Task: estimate the HSE06 result for substitutional lutetium on the tantalum site in amorphous Ta2O5 (remark: this method missed its lab check; a learned potential made the glass; only 3 of 6 sites gave a value).
Answer: 1σ site-to-site variation in the vertical trap level above E_V, charge state change -2 to -1 0.28 eV

Task: estimate the HSE06 result for substitutional nitrogen on the oxygen site in amorphous In2O3 (remark: this method missed its lab check; a learned potential made the glass).
Answer: 1σ site-to-site variation in the vertical trap level above E_V, charge state change 0 to +1 0.21 eV and 1σ site-to-site variation in the vertical trap level above E_V, charge state change -1 to 0 0.22 eV

Q: What does HSE06 give for a carbon interstitial in amorphous TiO2 (remark: this method missed its lab check; a learned potential made the glass; only 3 of 6 sites gave a value)?
A: The 1σ site-to-site variation in the vertical trap level above E_V, charge state change +3 to +4 is 0.93 eV.

Q: What does HSE06 give for Au on In's site in amorphous InGaZnO4 (remark: this method missed its lab check; a learned potential made the glass; often inside a band)?
A: The 1σ site-to-site variation in the vertical trap level above E_V, charge state change -1 to -2 is 0.41 eV.

Q: What does HSE06 give for a hydrogen interstitial in amorphous HfSiO4 (remark: this method missed its lab check; a learned potential made the glass; only 2 of 12 sites gave a value)?
A: The 1σ site-to-site variation in the vertical trap level above E_V, charge state change 0 to -1 is 0.68 eV.

Q: What does HSE06 give for electrons trapped by the film itself in amorphous Nb2O5 (remark: this method missed its lab check; a learned potential made the glass)?
A: The 1σ site-to-site variation in the vertical trap level above E_V, charge state change -1 to 0 is 0.23 eV and the 1σ site-to-site variation in the vertical trap level above E_V, charge state change -2 to -1 is 0.38 eV.

Task: estimate the HSE06 result for substitutional copper on the tin site in amorphous SnO2 (remark: this method missed its lab check; a learned potential made the glass; only 3 of 6 sites gave a value).
Answer: 1σ site-to-site variation in the vertical trap level above E_V, charge state change -1 to 0 0.12 eV

Task: estimate the HSE06 result for a carbon interstitial in amorphous La2Si2O7 (remark: this method missed its lab check; a learned potential made the glass).
Answer: 1σ site-to-site variation in the vertical trap level above E_V, charge state change +3 to +4 1.40 eV, 1σ site-to-site variation in the vertical trap level above E_V, charge state change +3 to +2 0.98 eV, 1σ site-to-site variation in the vertical trap level above E_V, charge state change +2 to +1 0.57 eV, 1σ site-to-site variation in the vertical trap level above E_V, charge state change +1 to +2 0.70 eV, 1σ site-to-site variation in the vertical trap level above E_V, charge state change +1 to 0 0.49 eV and 1σ site-to-site variation in the vertical trap level above E_V, charge state change 0 to +1 1.04 eV

Task: estimate the HSE06 result for substitutional carbon on the aluminum site in amorphous Al2O3 (remark: this method missed its lab check; a learned potential made the glass; only 3 of 6 sites gave a value).
Answer: 1σ site-to-site variation in the vertical trap level above E_V, charge state change -1 to 0 0.14 eV

Q: What does HSE06 give for F on O's site in amorphous GeO2 (remark: this method missed its lab check; a learned potential made the glass)?
A: The 1σ site-to-site variation in the vertical trap level above E_V, charge state change 0 to +1 is 0.52 eV.

Task: estimate the HSE06 result for Br on O's site in amorphous Si2N2O (remark: this method missed its lab check in oxides; a learned potential made the glass; only 2 of 6 sites gave a value).
Answer: 1σ site-to-site variation in the vertical trap level above E_V, charge state change +1 to 0 0.18 eV and 1σ site-to-site variation in the vertical trap level above E_V, charge state change -1 to 0 0.36 eV

Task: estimate the HSE06 result for substitutional cobalt on the tungsten site in amorphous WO3 (remark: this method missed its lab check; a learned potential made the glass).
Answer: 1σ site-to-site variation in the vertical trap level above E_V, charge state change 0 to -1 0.39 eV, 1σ site-to-site variation in the vertical trap level above E_V, charge state change -1 to 0 0.61 eV, 1σ site-to-site variation in the vertical trap level above E_V, charge state change -3 to -2 0.59 eV, 1σ site-to-site variation in the vertical trap level above E_V, charge state change -3 to -4 0.07 eV and 1σ site-to-site variation in the vertical trap level above E_V, charge state change -4 to -3 0.30 eV

Q: What does HSE06 give for substitutional yttrium on the hafnium site in amorphous Hf2Si2N2O5 (remark: this method missed its lab check in oxides; a learned potential made the glass)?
A: The 1σ site-to-site variation in the vertical trap level above E_V, charge state change 0 to -1 is 0.20 eV.

Q: What does HSE06 give for a hydrogen interstitial in amorphous SiO2 (remark: this method missed its lab check; a learned potential made the glass; HSE06 spreads holes too much in silica; often inside a band)?
A: The 1σ site-to-site variation in the vertical trap level above E_V, charge state change 0 to +1 is 0.97 eV.

Q: What does HSE06 give for substitutional zirconium on the yttrium site in amorphous Y2O3 (remark: this method missed its lab check; a learned potential made the glass)?
A: The 1σ site-to-site variation in the vertical trap level above E_V, charge state change 0 to +1 is 0.31 eV.